First-principles data

FePd6Au3 (space group P21/m, no. 11) was studied in DFT-r2SCAN, where its mean Bader basin volume V_Bader of Fe equals 10.5 Å³, its mean Bader basin volume V_Bader of Pd equals 15.4 Å³ and its mean Bader basin volume V_Bader of Au equals 17.4 Å³.
Li4Cu3O6 (space group Cm) was studied in DFT-r2SCAN, where its mean Bader basin volume V_Bader of Li equals 3.0 Å³, its mean Bader basin volume V_Bader of Cu equals 11.0 Å³ and its mean Bader basin volume V_Bader of O equals 14.5 Å³.
Ce2Mn3Cu9P7 (space group P-6, no. 174) was studied in DFT-r2SCAN, where its mean Bader basin volume V_Bader of Ce equals 19.0 Å³, its mean Bader basin volume V_Bader of Mn equals 11.3 Å³, its mean Bader basin volume V_Bader of Cu equals 11.9 Å³ and its mean Bader basin volume V_Bader of P equals 18.3 Å³.
Ho5Au2Sb (space group I4/mcm, no. 140) was studied in DFT-r2SCAN, where its mean Bader basin volume V_Bader of Ho equals 19.6 Å³, its mean Bader basin volume V_Bader of Au equals 33.0 Å³ and its mean Bader basin volume V_Bader of Sb equals 40.9 Å³.
LiBaPt2Sn2 (space group P-3m1, no. 164) was studied in DFT-r2SCAN, where its mean Bader basin volume V_Bader of Li equals 3.6 Å³, its mean Bader basin volume V_Bader of Ba equals 28.5 Å³, its mean Bader basin volume V_Bader of Pt equals 31.0 Å³ and its mean Bader basin volume V_Bader of Sn equals 24.3 Å³.
Within DFT-r2SCAN, Zr2TiPdN (space group P4/mmm, no. 123) is found to have a mean Bader basin volume V_Bader of Zr of 14.6 Å³, a mean Bader basin volume V_Bader of Ti of 11.9 Å³, a mean Bader basin volume V_Bader of Pd of 27.9 Å³ and a mean Bader basin volume V_Bader of N of 11.8 Å³.
CePd2P2 (space group I4/mmm) was studied in DFT-r2SCAN, where its mean Bader basin volume V_Bader of Ce equals 19.2 Å³, its mean Bader basin volume V_Bader of Pd equals 16.6 Å³ and its mean Bader basin volume V_Bader of P equals 16.7 Å³.
cotunnite-type SnCl2 (space group Pnma) was studied in r2SCAN+rVV10, where its mean Bader basin volume V_Bader of Sn equals 22.7 Å³ and its mean Bader basin volume V_Bader of Cl equals 27.9 Å³.
Within DFT-r2SCAN, full-Heusler Fe2TiSi is found to have a mean Bader basin volume V_Bader of Fe of 12.0 Å³, a mean Bader basin volume V_Bader of Ti of 8.4 Å³ and a mean Bader basin volume V_Bader of Si of 12.6 Å³.
LiB2N2H11 (space group P21/c, no. 14) was studied in r2SCAN+rVV10, where its mean Bader basin volume V_Bader of Li equals 3.4 Å³, its mean Bader basin volume V_Bader of B equals 3.0 Å³, its mean Bader basin volume V_Bader of N equals 15.4 Å³ and its mean Bader basin volume V_Bader of H equals 7.3 Å³.
Sr3Pd8Pt (space group R-3m, no. 166) was studied in DFT-r2SCAN, where its mean Bader basin volume V_Bader of Sr equals 17.5 Å³, its mean Bader basin volume V_Bader of Pd equals 19.5 Å³ and its mean Bader basin volume V_Bader of Pt equals 22.9 Å³.
Within r2SCAN+rVV10, C9H10N4O4 (space group P-1) is found to have a mean Bader basin volume V_Bader of C of 9.4 Å³, a mean Bader basin volume V_Bader of H of 5.7 Å³, a mean Bader basin volume V_Bader of O of 15.9 Å³ and a mean Bader basin volume V_Bader of N of 10.0 Å³.
Within r2SCAN+rVV10, C15H16N2O3 (space group P-1, no. 2) is found to have a mean Bader basin volume V_Bader of C of 10.1 Å³, a mean Bader basin volume V_Bader of H of 5.4 Å³, a mean Bader basin volume V_Bader of O of 15.6 Å³ and a mean Bader basin volume V_Bader of N of 15.8 Å³.
Ca2CuAg3 (space group Fmmm, no. 69) was studied in DFT-r2SCAN, where its mean Bader basin volume V_Bader of Ca equals 14.7 Å³, its mean Bader basin volume V_Bader of Cu equals 22.0 Å³ and its mean Bader basin volume V_Bader of Ag equals 27.7 Å³.
Sn(NH2)2F2 (space group C2/m) was studied in r2SCAN+rVV10, where its mean Bader basin volume V_Bader of Sn equals 10.6 Å³, its mean Bader basin volume V_Bader of N equals 14.8 Å³, its mean Bader basin volume V_Bader of H equals 2.9 Å³ and its mean Bader basin volume V_Bader of F equals 15.4 Å³.
Within DFT-r2SCAN, La4NiCu3 (space group Pm, no. 6) is found to have a mean Bader basin volume V_Bader of La of 25.7 Å³, a mean Bader basin volume V_Bader of Ni of 22.6 Å³ and a mean Bader basin volume V_Bader of Cu of 22.6 Å³.
Within r2SCAN+rVV10, Y4Bi2PTe (space group P2/m) is found to have a mean Bader basin volume V_Bader of Y of 16.7 Å³, a mean Bader basin volume V_Bader of Bi of 42.7 Å³, a mean Bader basin volume V_Bader of P of 34.5 Å³ and a mean Bader basin volume V_Bader of Te of 39.8 Å³.
Within DFT-r2SCAN, Fe5IrSi2 (space group P-4m2) is found to have a mean Bader basin volume V_Bader of Fe of 10.4 Å³, a mean Bader basin volume V_Bader of Ir of 18.2 Å³ and a mean Bader basin volume V_Bader of Si of 11.4 Å³.
Nb5Cr4Fe (space group P4/mmm) was studied in DFT-r2SCAN, where its mean Bader basin volume V_Bader of Nb equals 15.6 Å³, its mean Bader basin volume V_Bader of Cr equals 13.9 Å³ and its mean Bader basin volume V_Bader of Fe equals 14.7 Å³.
Within DFT-r2SCAN, Na6O(PO4)Cl (space group F-43m, no. 216) is found to have a mean Bader basin volume V_Bader of Na of 9.6 Å³, a mean Bader basin volume V_Bader of P of 2.9 Å³, a mean Bader basin volume V_Bader of O of 19.8 Å³ and a mean Bader basin volume V_Bader of Cl of 42.6 Å³.
Within r2SCAN+rVV10, Ca2SbS (space group R-3m, no. 166) is found to have a mean Bader basin volume V_Bader of Ca of 14.1 Å³, a mean Bader basin volume V_Bader of Sb of 45.4 Å³ and a mean Bader basin volume V_Bader of S of 33.3 Å³.
Within r2SCAN+rVV10, TlPdUSe3 (space group Cmcm, no. 63) is found to have a mean Bader basin volume V_Bader of Tl of 28.4 Å³, a mean Bader basin volume V_Bader of Pd of 19.2 Å³, a mean Bader basin volume V_Bader of U of 19.6 Å³ and a mean Bader basin volume V_Bader of Se of 27.8 Å³.
Within DFT-r2SCAN, Sc6InAs2Te3 (space group C2/m) is found to have a mean Bader basin volume V_Bader of Sc of 12.2 Å³, a mean Bader basin volume V_Bader of In of 35.9 Å³, a mean Bader basin volume V_Bader of As of 32.0 Å³ and a mean Bader basin volume V_Bader of Te of 37.6 Å³.
Within DFT-r2SCAN, La2Pt6Al (space group P-3m1, no. 164) is found to have a mean Bader basin volume V_Bader of La of 18.8 Å³, a mean Bader basin volume V_Bader of Pt of 21.4 Å³ and a mean Bader basin volume V_Bader of Al of 5.4 Å³.
NaTlW2O8 (space group P2/c, no. 13) was studied in DFT-r2SCAN, where its mean Bader basin volume V_Bader of Na equals 8.2 Å³, its mean Bader basin volume V_Bader of Tl equals 15.1 Å³, its mean Bader basin volume V_Bader of W equals 9.1 Å³ and its mean Bader basin volume V_Bader of O equals 13.9 Å³.
Ti4RuZn3 (space group P4/mmm, no. 123) was studied in DFT-r2SCAN, where its mean Bader basin volume V_Bader of Ti equals 11.1 Å³, its mean Bader basin volume V_Bader of Ru equals 21.0 Å³ and its mean Bader basin volume V_Bader of Zn equals 18.2 Å³.
Within r2SCAN+U, KSrPuBr6 (space group P-31c, no. 163) is found to have a mean Bader basin volume V_Bader of K of 23.5 Å³, a mean Bader basin volume V_Bader of Sr of 19.8 Å³, a mean Bader basin volume V_Bader of Pu of 21.6 Å³ and a mean Bader basin volume V_Bader of Br of 46.0 Å³.
Within DFT-r2SCAN, Ta3AsP6O24 (space group R3, no. 146) is found to have a mean Bader basin volume V_Bader of Ta of 8.9 Å³, a mean Bader basin volume V_Bader of As of 11.0 Å³, a mean Bader basin volume V_Bader of P of 2.8 Å³ and a mean Bader basin volume V_Bader of O of 16.4 Å³.
AgSBr3 (space group P-1) was studied in r2SCAN+rVV10, where its mean Bader basin volume V_Bader of Ag equals 18.7 Å³, its mean Bader basin volume V_Bader of S equals 23.4 Å³ and its mean Bader basin volume V_Bader of Br equals 31.8 Å³.
Y2InAs (space group R-3m) was studied in r2SCAN+rVV10, where its mean Bader basin volume V_Bader of Y equals 17.2 Å³, its mean Bader basin volume V_Bader of In equals 41.1 Å³ and its mean Bader basin volume V_Bader of As equals 32.5 Å³.